We ran r2SCAN+rVV10 on Tl3AsS3 (R3m) and found that its theoretical minimum vertical band gap in the presence of SOC is 1.09 eV.
We ran r2SCAN+rVV10 on Cl₂I₂STl₆ (C2/m) and found that its theoretical minimum vertical band gap in the presence of SOC is 1.69 eV.
When Se₂SnSr (Pmn2₁) is calculated with r2SCAN+rVV10, the theoretical minimum vertical band gap in the presence of SOC is 0.76 eV.
We ran r²SCAN on Ca2BiScO6 (P21/c) and found that its theoretical minimum vertical band gap in the presence of SOC is 2.86 eV.
When As₃Cs₆Tl (P2₁/m) is calculated with r2SCAN+rVV10, the theoretical minimum vertical band gap in the presence of SOC is 0.98 eV.
We ran r²SCAN on Y2MgPtO6 (R3) and found that its theoretical minimum vertical band gap in the presence of SOC is 2.72 eV.
We ran r2SCAN+rVV10 on AcCl₆MgRb (P3̄1c) and found that its theoretical minimum vertical band gap in the presence of SOC is 5.76 eV.
When AcBi₂O₆Y (R3) is calculated with r²SCAN, the theoretical minimum vertical band gap in the presence of SOC is 3.10 eV.
When MgSb2Se4 (C2/m) is calculated with r2SCAN+rVV10, the theoretical minimum vertical band gap in the presence of SOC is 0.72 eV.
When LiIr(SO4)2 (C2/m) is calculated with r²SCAN, the theoretical minimum vertical band gap in the presence of SOC is 2.14 eV.
When C15H17AuBrN5 (P-1) is calculated with r2SCAN+rVV10, the theoretical minimum vertical band gap in the presence of SOC is 3.05 eV.